Simulation summary

1. Hf$_2$Au$_3$ [P4/nmm]: r²SCAN bulk resistivity times mean free path along the axis where the product is largest 171 ×10⁻¹⁶ Ω m²
2. Y$_2$Cr$_4$Si$_3$C$_3$ [C2/c]: r²SCAN bulk resistivity times mean free path along the axis where the product is largest 124 ×10⁻¹⁶ Ω m²
3. ScMgCo$_4$B$_4$ [P4/mmm]: r²SCAN bulk resistivity times mean free path along the axis where the product is largest 14.0 ×10⁻¹⁶ Ω m²
4. Mg$_2$Ni$_5$GeB$_2$ [P4/mbm]: r²SCAN bulk resistivity times mean free path along the axis where the product is largest 16.7 ×10⁻¹⁶ Ω m²
5. Hf$_2$Rh$_2$In [P4/mbm]: r²SCAN bulk resistivity times mean free path along the axis where the product is largest 16.0 ×10⁻¹⁶ Ω m²
6. Ba$_2$RhSb [Amm2]: r²SCAN+rVV10 bulk resistivity times mean free path along the axis where the product is largest 137 ×10⁻¹⁶ Ω m²
7. Ba$_2$AgSi [Amm2]: r²SCAN bulk resistivity times mean free path along the axis where the product is largest 88.5 ×10⁻¹⁶ Ω m², transport spin polarization P$_t$ -5 %
8. Ba$_3$Ag$_2$Zn$_9$ [Immm]: r²SCAN bulk resistivity times mean free path along the axis where the product is largest 25.6 ×10⁻¹⁶ Ω m²
9. Sr$_4$Pd$_5$P$_5$ [Cmcm]: r²SCAN bulk resistivity times mean free path along the axis where the product is largest 41.5 ×10⁻¹⁶ Ω m²
10. Ca$_6$IrPt [P-31c]: r²SCAN bulk resistivity times mean free path along the axis where the product is largest 36.5 ×10⁻¹⁶ Ω m²
11. CsSrMn$_2$Br$_8$ [P-3]: r²SCAN+U+rVV10 bulk resistivity times mean free path along the axis where the product is largest 211 ×10⁻¹⁶ Ω m², transport spin polarization P$_t$ 100 %
12. PtRh$_3$Te$_8$ [C2/m]: r²SCAN+rVV10 bulk resistivity times mean free path along the axis where the product is largest 24.4 ×10⁻¹⁶ Ω m²
13. La2Pd3Sb [P63/mmc]: r²SCAN bulk resistivity times mean free path along the axis where the product is largest 506 ×10⁻¹⁶ Ω m²
14. MgZr$_4$Ru$_5$ [P4/mmm]: r²SCAN bulk resistivity times mean free path along the axis where the product is largest 16.8 ×10⁻¹⁶ Ω m²
15. Ni$_7$In$_2$GaAs$_2$ [C2/m]: r²SCAN bulk resistivity times mean free path along the axis where the product is largest 28.4 ×10⁻¹⁶ Ω m²
16. Ti2Fe3Sn2 [R3m]: r²SCAN bulk resistivity times mean free path along the axis where the product is largest 77.4 ×10⁻¹⁶ Ω m²
17. Hf$_2$Pt$_9$In [P4/mmm]: r²SCAN bulk resistivity times mean free path along the axis where the product is largest 33.8 ×10⁻¹⁶ Ω m²
18. Sc$_3$Au$_4$Zn$_2$Ga$_2$ [P-3m1]: r²SCAN bulk resistivity times mean free path along the axis where the product is largest 19.7 ×10⁻¹⁶ Ω m²
19. CaAg$_5$Ga$_7$ [Imm2]: r²SCAN bulk resistivity times mean free path along the axis where the product is largest 18.6 ×10⁻¹⁶ Ω m²
20. Zr$_3$IrS [Cmcm]: r²SCAN bulk resistivity times mean free path along the axis where the product is largest 35.7 ×10⁻¹⁶ Ω m²
21. Y$_2$ScInC [P4/mmm]: r²SCAN bulk resistivity times mean free path along the axis where the product is largest 324 ×10⁻¹⁶ Ω m²
22. HfZrNi2Cu2Al2 [P-4m2]: r²SCAN bulk resistivity times mean free path along the axis where the product is largest 16.9 ×10⁻¹⁶ Ω m²
23. HfZrC2 [R-3m]: r²SCAN bulk resistivity times mean free path along the axis where the product is largest 29.8 ×10⁻¹⁶ Ω m²
24. U6Ni [I4/mcm]: r²SCAN bulk resistivity times mean free path along the axis where the product is largest 18.6 ×10⁻¹⁶ Ω m², transport spin polarization P$_t$ -1 %
25. Ba2In2Al [C2/m]: r²SCAN bulk resistivity times mean free path along the axis where the product is largest 103 ×10⁻¹⁶ Ω m²
26. AgAuIn$_2$ [Amm2]: r²SCAN bulk resistivity times mean free path along the axis where the product is largest 12.3 ×10⁻¹⁶ Ω m²
27. Ba$_2$SrAu [Cmcm]: r²SCAN bulk resistivity times mean free path along the axis where the product is largest 42.7 ×10⁻¹⁶ Ω m², transport spin polarization P$_t$ 11 %
28. Sc$_6$P$_3$Se$_2$S [C2/m]: r²SCAN bulk resistivity times mean free path along the axis where the product is largest 24.0 ×10⁻¹⁶ Ω m²
29. Sc$_2$HfIr$_3$Ge$_3$ [Amm2]: r²SCAN bulk resistivity times mean free path along the axis where the product is largest 49.9 ×10⁻¹⁶ Ω m²
30. Fe$_3$Pd$_2$ [P4/mmm]: r²SCAN bulk resistivity times mean free path along the axis where the product is largest 16.1 ×10⁻¹⁶ Ω m², transport spin polarization P$_t$ 60 %
31. Y$_6$RhSe$_3$S$_2$ [C2/m]: r²SCAN bulk resistivity times mean free path along the axis where the product is largest 40.0 ×10⁻¹⁶ Ω m²
32. CaIrGa$_4$ [Pmma]: r²SCAN bulk resistivity times mean free path along the axis where the product is largest 33.0 ×10⁻¹⁶ Ω m²